First-principles data

Formula	Symmetry	System	Method	Remark	Result
Pd$_2$SrAs$_2$	P4/nmm	-	r²SCAN	-	average atomic basin volume of strontium from Bader analysis 18.2 Å3; average atomic basin volume of palladium from Bader analysis 19.9 Å3; average atomic basin volume of arsenic from Bader analysis 20.9 Å3
Cr$_3$WB$_2$	Fmm2	-	r²SCAN	-	nearest-neighbour B–B distance 2.20 Å; nearest-neighbour bond length d(Cr–B) 2.23 Å; nearest-neighbour bond length d(W–B) 2.27 Å
Sm$_5$Sr$_{16}$K$_3$SbAsS$_{22}$	Cm	-	HSE	4f levels left out	bandgap calculated with spin–orbit coupling (SOC) 1.87 eV
GaP/Si(001) heterojunction with Be replacing an interfacial Si atom	-	1.69×10¹⁴ cm⁻²	r²SCAN	-	energy on the substitutional site in the interior of Si relative to the main interface site 1.06 eV; relative energy (Si site in the 7th atomic layer of Si vs. main interface site) 1.06 eV; dopant energy on the Si lattice site in the third Si atomic layer from the interface, relative to the primary interface site 1.05 eV; E$_{rel}$ (substitutional, Si atomic layer 2, main interface site = 0) 0.73 eV; total energy with the impurity replacing Si in the first atomic layer of Si minus that with it at the main interface site 0.00 eV
Bi$_2$Mg$_2$Ba	P$\bar{3}$m1	evaluated at temperature T = 300 K	r2SCAN+rVV10	-	κ$_L$ along a 7.4 W/(m K); lattice thermal conductivity along the b axis 7.4 W/(m K); phonon thermal conductivity parallel to c 6.8 W/(m K)
a-ZrAlHfO$_x$ (Zr:Al:Hf = 57:33:10)	-	-	r2SCAN+rVV10	a learned potential made the glass	ρ 5.33 g cm⁻³
AlGaN$_2$ (100) [wurtzite (11-20)]/InGaN$_2$ (010) [wurtzite (10-10)] heterointerface	-	-	r2SCAN+rVV10 with HSE06 band edges	-	valence band offset of AlGaN$_2$ with respect to InGaN$_2$ -0.36 eV; conduction band offset of AlGaN$_2$ with respect to InGaN$_2$ 2.44 eV
Pt$_4$Sc$_4$MgLi$_3$	P$\bar{1}$	-	GGA-PBEsol	-	enthalpy of formation -0.83 eV atom⁻¹